Computed values

PBE gives Sc6CoSb2 (P-62m) a magnetic moment of 0.0 μB per atom.

r2SCAN predicts that CoMoN2 (P-6m2) has a magnetic moment of 0.0 μB per atom.

r2SCAN gives sodium sulphate-V a magnetic moment of 0.0 μB per atom.

r2SCANh gives manganese dioxide (I4_1/amd) a magnetic moment of 0.0 μB per atom.

r2SCAN predicts that NaZr2CS2 (P-3m1) has a magnetic moment of 0.0 μB per atom.

PBE predicts that CeCo2Zn (Fm-3m) has a magnetic moment of 0.0 μB per atom.

r2SCAN+D4 gives BiCl3 (Pca21) a magnetic moment of 0.0 μB per atom.

r2SCAN predicts that Sc2B3H (R-3m) has a magnetic moment of 0.0 μB per atom.

r2SCAN gives Nb6GaPb (Pm-3) (remark: the magnetic order is undecided) a magnetic moment of 0.2 μB per atom.

r2SCAN+rVV10 gives CsAu3S2 (P-3m1) a magnetic moment of 0.0 μB per atom.

r2SCAN+rVV10 gives NbReO6 (P2_1/m) a magnetic moment of 0.0 μB per atom.

r2SCAN gives IrGaSn (F-43m) a magnetic moment of 0.0 μB per atom.

rev-vdW-DF2 gives MoSI (F-43m) a magnetic moment of 0.0 μB per atom.

r2SCAN gives trirutile lithium hexafluorogermanate a magnetic moment of 0.0 μB per atom.

r2SCAN predicts that NaTlBeF4 (I-4) has a magnetic moment of 0.0 μB per atom.

r2SCAN gives Ra3Al2Si2 (Immm) a magnetic moment of 0.0 μB per atom.

r2SCAN gives Ag2HfS3 (C2/c) a magnetic moment of 0.0 μB per atom.

r2SCAN gives BiIrSe (Pca2_1) a magnetic moment of 0.0 μB per atom.

PBE+D3 gives Li2Ca3 (R-3m) a magnetic moment of 0.0 μB per atom.

PBE predicts that AlBC (Cmcm) has a magnetic moment of 0.0 μB per atom.

r2SCAN gives YInF6 (P-1) a magnetic moment of 0.0 μB per atom.

r2SCAN predicts that LiTl2CuS2 (P-4m2) has a magnetic moment of 0.0 μB per atom.

r2SCAN+rVV10 predicts that lanthanum monochloride (R-3m) (remark: the magnetic order is undecided) has a magnetic moment of 0.5 μB per atom.

r2SCAN+rVV10 predicts that Tl2HfS3 (P21/m) has a magnetic moment of 0.0 μB per atom.

r2SCAN+U gives Ba2LuFe3O8 (P4/mmm) a magnetic moment of 0.0 μB per atom.

r2SCAN predicts that UAuGe (P6_3/mmc) has a magnetic moment of 0.0 μB per atom.

r2SCAN+rVV10 predicts that TeSe2 (P-3m1) has a magnetic moment of 0.0 μB per atom.

r2SCAN+rVV10 gives Y3Zn11 (Immm) a magnetic moment of 0.0 μB per atom.

r2SCAN+rVV10 predicts that LiSrBi (P63/mmc) has a magnetic moment of 0.0 μB per atom.

r2SCAN gives Cr2Se2S (C2/m) a magnetic moment of 0.0 μB per atom.

LDA predicts that Mn3Al (Fm-3m) (remark: not the ground state; doubtful) has a magnetic moment of 0.0 μB per atom.

HSE06 predicts that K2CuAlP2 (P4_2/m) has a magnetic moment of 0.0 μB per atom.